According to r²SCAN, Au4Sc3Ca (space group #166) has a states at Fermi level with spin-orbit coupling of 0.56 per eV per atom.

According to HSE06, Al2CS (space group P-4m2) has a calculated band gap of 1.18 eV.

At the PBEsol level, Sn2Cs2Te5S (space group #1) shows a shear modulus (Hill average) of 5.34 GPa, a Young's modulus (Hill average) of 13.95 GPa, a highest zone-centre vibration of the computed cell of 308.5 cm⁻¹, an energy of mixing from CsSnS3 and CsSnTe3 in the P-1 structure of 16.94 meV/atom, a Poisson's ratio (Hill average) of 0.306 and a longitudinal speed of sound in a polycrystal of 1.966 km/s.

According to r²SCAN, Au4AgLa2Si3 (space group #115) has a wavelength (dip in reflectance) of 720 nm and a reflectance (dip in reflectance) of 47 %.

According to AFQMC on cohesion (against r2SCAN), AlScO3 perovskite (space group #62) has a correction by AFQMC to the cohesive energy of -0.05 eV per atom.

According to r²SCAN, Fe4BiAg3O12 (space group #204) has a bulk modulus of 194 GPa.

According to r²SCAN, AlZnCu5 (space group #63) has a volume of 12.8 Å³ per atom.

At the r2SCAN+rVV10 level, C11H20Cl2GeN2 (space group Cc) shows an electrons per atom (filled shells, N 2p) of 3.2, a band centre from the valence band top (filled shells, N 2p) of -6.01 eV, an electrons per atom (filled shells, H 1s) of 0.7, a band centre from the valence band top (filled shells, H 1s) of -4.78 eV, an electrons per atom (filled shells, Ge 4s) of 1.7 and a band centre from the valence band top (filled shells, Ge 4s) of -5.24 eV.

According to r2SCAN+rVV10, C10H13ClO2 (space group P21) has an electron density of states mass of 9.8 m_e, an effective density of conduction states at 300 K of 7.7e+20 per cm³, a distance to the next conduction band of 0.00 eV, a hole mass of 5.4 m_e, a hole density of states mass of 5.9 m_e and an effective density of valence states at 300 K of 3.6e+20 per cm³.

According to HSE06, AlAgSeS(1 1 0) (space group #9) (Ag-terminated, with Se and Ag beneath, from the bulk band edges) has a surface electron affinity of 3.55 eV.

At the r2SCAN with spin–orbit coupling level, Pt2PdNi (space group #123) shows a magnetic hardness parameter of 3.43, a bound on the energy product of 34 kJ/m³ and a spin magnetisation of 0.42 T.

According to r²SCAN, LaTi4Se8 (space group C2) has a share of the positive part of the expansion at 300 K that modes with a negative Grüneisen parameter cancel, by r2SCAN of 10 % and a mean linear thermal expansion at 300 K in the full quasi-harmonic approximation by r2SCAN of 8.8 10⁻⁶/K.

At the r²SCAN level, Ca8PdSn2 (space group C2/m) shows an elastic constant (C44) of 25.4 GPa, an elastic constant (C55) of 12.5 GPa, an elastic constant (C66) of 29.1 GPa, an elastic constant (C15) of -6.7 GPa, an elastic constant (C25) of 3.5 GPa and an elastic constant (C35) of -3.9 GPa.

At the PBEsol level, YLiTeSe (space group #160) shows a static dielectric constant of 19.3.

According to r2SCAN+U, NbCrO4 (space group #12) (for T = 300 K) has a frequency below which heat is carried in 100 nm grains (50%) of 118 cm-1 and a frequency below which heat is carried in 100 nm grains (90%) of 328 cm-1.

According to PBE+D3, tetragonal PdS has a lattice constant a of 6.428 Å and a lattice constant c of 6.603 Å. In experiments on it, a = 6.429, c = 6.611 Å (tetragonal, single crystal, X-ray diffraction).

At the r2SCAN+rVV10 level, C10H8BCl2N2 (space group P-1) shows a mean Bader basin volume (C) of 10.3 Å³, a mean Bader basin volume (H) of 6.4 Å³, a mean Bader basin volume (B) of 2.0 Å³, a mean Bader basin volume (N) of 11.6 Å³ and a mean Bader basin volume (Cl) of 31.8 Å³.

At the r²SCAN level, Zn3Rh4Zr (space group #123) shows a states at the Fermi level per eV per atom of its element (Zr 4d) of 0.27, a states at the Fermi level per eV per atom of its element (Rh 4d) of 0.43 and a states at the Fermi level per eV per atom of its element (Zn 3d) of 0.011.

According to r²SCAN, SnAlPd4Mn2 (space group #166) has a states at the Fermi level per eV per atom of its element (Mn 3d) of 0.26, a states at the Fermi level per eV per atom of its element (Pd 4d) of 0.19, a states at the Fermi level per eV per atom of its element (Al 3p) of 0.42, a states at the Fermi level per eV per atom of its element (Sn 5s) of 0.063 and a states at the Fermi level per eV per atom of its element (Sn 5p) of 0.41.

According to r²SCAN, PtY3Na3O8 (space group #166) has a mean Bader basin volume (Na) of 8.4 Å³, a mean Bader basin volume (Y) of 12.6 Å³, a mean Bader basin volume (Pt) of 13.5 Å³ and a mean Bader basin volume (O) of 16.4 Å³.

According to r2SCAN+D3(BJ), ZnMgGeO4 (space group #74) has a mean electron effective mass of 0.29 electron masses.

According to r2SCAN+rVV10, Ba3Ca2Sb4 (space group C2/m) has an absorption of a small sphere in water (400 to 700 nm) of 8.9 μm²/μm³ and an absorption of a small sphere in water (700 to 1350 nm) of 0.72 μm²/μm³.

At the r²SCAN level, CsGeSbI6 (space group #149) shows a formation energy of -0.82 eV per atom.

According to r²SCAN, GaZn4Ag (space group #12) has a reflectance (450 nm) of 78 %, a reflectance (550 nm) of 78 %, a reflectance (633 nm) of 79 % and a reflectance (650 nm) of 79 %.

At the r2SCAN+rVV10 level, P-3m1 Zr5Te6(10-10) on P63/mmc YSF(0001) shows a shortest distance across of 2.13 Å and an interface dipole of 0.272 eV.

According to r2SCAN with spin–orbit coupling, CuAgS (space group #62) (remark: The undoped crystal's own electrons and holes change the coefficient by 10 μV/K or more up to 10¹⁸ per cm³ at 600 K and up to 10¹⁹ at 900 K, and the second set's often at heavier doping and lower temperature too. Those values, of which some even have their sign reversed, hang on the gap, and on giving electrons and holes the same relaxation time. r2SCAN usually makes a gap too narrow) has a undoped Seebeck coefficient (a, 300 K) of -986 μV/K, a undoped Seebeck coefficient (a, 600 K) of -687 μV/K, a undoped Seebeck coefficient (a, 900 K) of -532 μV/K, a undoped Seebeck coefficient (b, 300 K) of 823 μV/K, a undoped Seebeck coefficient (b, 600 K) of 238 μV/K and a undoped Seebeck coefficient (b, 900 K) of 78 μV/K.

According to r²SCAN, ZnRh9Mo2 (space group #123) has a shear modulus of 139 GPa, a Young's modulus of 354 GPa, a Poisson ratio of 0.28, a density of 11.8 g/cm³, a hydrostatic bulk modulus of 264 GPa and a universal anisotropy index of 0.32.

According to r2SCAN with spin–orbit coupling, electrons in Sm2(CN2)3 (space group C2/m) has a Seebeck coefficient at 600 K (doping 1e+18 per cm³) of -660 μV/K, a Seebeck coefficient at 600 K (doping 1e+19 per cm³) of -461 μV/K, a Seebeck coefficient at 600 K (doping 1e+20 per cm³) of -264 μV/K and a Seebeck coefficient at 600 K (doping 1e+21 per cm³) of -75 μV/K.

According to r²SCAN, L10 PdZn (space group P4/mmm) has a superconducting temperature at other mu star (0.10) of 0.00 K and a superconducting temperature at other mu star (0.16) of 0.00 K.

At the r²SCAN level, In5IrLa3 (space group #189) shows a states at Fermi level with spin-orbit coupling of 0.46 per eV per atom.

According to r2SCAN+U, Fe3Mg4Cu3Sb2O15 (space group #189) has a formation energy of -1.92 eV per atom.

According to r²SCAN, PdRh5 (space group #65) has a field gradient Vzz (Pd) of -0.37 ×10²¹ V/m², a field gradient's asymmetry (Pd) of 0.52, a quadrupole coupling size (Pd) of 5.96 MHz and a highest NQR line (Pd) of 1.71 MHz.